Computed values

According to r2SCAN meta-GGA, Y2Au2In (space group P4/mbm) has a unit cell volume of 234.0 Å³, a number of formula units Z of 2 and a volume per atom of 23.40 Å³.
At the r2SCAN meta-GGA level, monoclinic SrMg$_{3}$GeN$_{4}$ (space group Cm) shows a unit cell volume of 236.2 Å³, a number of atoms in the cell of 18 and a volume per atom of 13.12 Å³.
According to PET-OMAD-S (machine-learned potential), trigonal B$_{2}$NP (space group P3m1) has a unit cell volume (4 atoms) of 34.71 Å³.
At the DFT (PBEsol) level, tetragonal Ta$_{2}$MoPt (space group P4/mmm) shows a unit cell volume (Z = 1) of 65.47 Å³.
At the DFT-LDA level, half-Heusler TaIrSn shows a unit cell volume (12 atoms) of 231.2 Å³.
According to DFT (PBE), orthorhombic TiVO$_{4}$ (space group Imm2) has a unit cell volume (Z = 2) of 136.5 Å³ and a volume per atom of 11.38 Å³.
According to r2SCAN, at 300 K with vibrations, hexagonal Ti$_{3}$GeC$_{2}$ (space group P6$_{3}$/mmc) has a unit cell volume (12 atoms) of 148.7 Å³.
At the r2SCAN meta-GGA level, orthorhombic Ba$_{35}$PdO$_{36}$ (space group Amm2) shows a unit cell volume (144 atoms) of 2939 Å³ and a volume per atom of 20.41 Å³.
At the Stillinger-Weber (force field) level, orthorhombic CdHgZnSe$_{3}$ (space group Imm2) shows a unit cell volume (Z = 2) of 313.0 Å³.
According to r2SCAN meta-GGA, rhombohedral Nd$_{6}$RuO$_{12}$ (space group R$\bar{3}$) has a unit cell volume (hexagonal axes) of 863.0 Å³ and a number of atoms in the cell of 57.
At the vdW-DF3-opt1 level, tetragonal ordered Ga$_{0.5}$Al$_{0.5}$Bi (space group I$\bar{4}$2d) shows a unit cell volume of 513.2 Å³ and a number of atoms in the cell of 16.
At the DFT (PBEsol) level, CaMg (space group Pm-3m) shows a unit cell volume (Z = 1) of 60.48 Å³ and a volume per atom of 30.24 Å³.
At the r2SCAN+rVV10 level, cubic NaPuCl$_{6}$ (space group Fm$\bar{3}$m) shows a unit cell volume of 1169 Å³ and a number of formula units Z of 4.
At the CAM-B3LYP level, tetragonal K$_{2}$Ca$_{2}$SbBi (space group P4mm) shows a unit cell volume of 239.1 Å³ and a number of atoms in the cell of 6.
At the DFT (PBE) level, cubic SrRh$_{4}$P$_{12}$ (space group Im$\bar{3}$) shows a unit cell volume of 538.6 Å³ and a number of atoms in the cell of 34.
According to DFT (PBEsol), trigonal In$_{3}$Ga$_{3}$N$_{4}$As$_{2}$ (space group P3m1) has a unit cell volume of 201.4 Å³ and a number of formula units Z of 1.
At the PET-MAD-S 1.6 (machine-learned potential) level, Sr6N2BiSb (space group Fm-3m) shows a unit cell volume of 1124 Å³ and a number of formula units Z of 4.
According to r2SCAN0, orthorhombic CsBi$_{3}$Se$_{5}$ (space group Pnma) has a unit cell volume (36 atoms) of 1187 Å³.
At the DFT (PBEsol) level, orthorhombic NiAuSn$_{8}$ (space group C222) shows a unit cell volume (Z = 2) of 470.0 Å³.
According to HSE03, L12 Fe$_{3}$Ga has a unit cell volume of 51.88 Å³, a number of formula units Z of 1 and a volume per atom of 12.97 Å³.
At the r2SCAN meta-GGA level, NaAuGe (space group Imm2) shows a unit cell volume of 241.4 Å³ and a number of formula units Z of 4.
According to DFT-LDA, orthorhombic Li$_{4}$CuNCl$_{2}$ (space group Immm) has a unit cell volume (16 atoms) of 235.2 Å³.
According to DFT (PBEsol), hexagonal TiCd$_{2}$ (space group P6/mmm) has a unit cell volume of 56.34 Å³ and a number of atoms in the cell of 3.
At the r2SCAN+D4 level, monoclinic Ag$_{2}$CS$_{3}$ (space group P2$_{1}$/m) shows a unit cell volume of 242.1 Å³ and a number of atoms in the cell of 12.
According to PET-OMat-S (machine-learned potential), orthorhombic WMo$_{2}$ (space group Fmmm) has a unit cell volume of 191.0 Å³ and a number of atoms in the cell of 12.
At the r2SCAN+rVV10 level, trigonal YGaI (space group P$\bar{3}$m1) shows a unit cell volume of 171.6 Å³, a number of formula units Z of 2 and a volume per atom of 28.60 Å³.
At the r2SCAN+D3(BJ) level, monoclinic HfSnS$_{2}$Te$_{2}$ (space group P2/m) shows a unit cell volume of 164.9 Å³, a number of atoms in the cell of 6 and a volume per atom of 27.48 Å³.
At the DFT (PBEsol) level, hexagonal CaCu$_{2}$Al (space group P6$_{3}$/mmc) shows a unit cell volume (Z = 2) of 148.9 Å³.
At the DFT (PBEsol) level, TlCu3O2 (space group R-3m) shows a unit cell volume (hexagonal axes, 18 atoms) of 294.9 Å³.
According to MACE-MPA-0 (machine-learned potential), pyrite-type PdSb$_{2}$ has a unit cell volume (Z = 4) of 283.5 Å³.
At the r2SCAN meta-GGA level, tetragonal Sr$_{2}$Pt$_{3}$AgSn$_{4}$ (space group P$\bar{4}$m2) shows a unit cell volume (10 atoms) of 235.9 Å³.
At the r2SCAN+D3(BJ) level, triclinic Al$_{4}$Te$_{4}$BrClI$_{2}$ (space group P1) shows a unit cell volume (12 atoms) of 424.4 Å³.